First-principles data

CdAlNO (Pmc21) by r2SCAN => unit-cell volume (Z = 2) 102.0 Å³
Ge6WZr2 (C222) by LDA => unit-cell volume 293.3 Å³, number of atoms in the cell 18, volume per atom 16.29 Å³
N4Si2Zr (Pm) by GFN1-xTB (tight binding) => unit-cell volume 177.0 Å³, number of formula units Z 2, volume per atom 12.64 Å³
Mg3(PO4)2·8H2O (C2/c) by r2SCAN+rVV10 => unit-cell volume 1218 Å³, number of formula units Z 4
AlInN4Sc2 (P4mm) by r2SCAN+D3(BJ) => unit-cell volume 87.48 Å³, number of formula units Z 1
Cd2S2Se3Zn3 (R3m) by Stillinger-Weber (force field) => unit-cell volume (hexagonal axes) 705.7 Å³, number of formula units Z 3
CdCoFe (P6_3/mmc) by r2SCAN => unit-cell volume 86.34 Å³, number of atoms in the cell 6
SSn (Pm-3m) by optPBE-vdW => unit-cell volume (Z = 1) 46.12 Å³, volume per atom 23.06 Å³
InSe (P-1) by PBE+D3(BJ) => unit-cell volume 102.9 Å³, number of formula units Z 2, volume per atom 25.72 Å³
AgAl2LiO4 (P-6m2) by SevenNet-l3i5 (machine-learned potential) => unit-cell volume 85.34 Å³, number of formula units Z 1
I6Pb5S2 (C2/m) by LDA => unit-cell volume 865.0 Å³, number of atoms in the cell 26, volume per atom 33.27 Å³
Ba6La2Fe4O15 (Cc) by r2SCAN+U => unit-cell volume 1751 Å³, number of atoms in the cell 108, volume per atom 16.21 Å³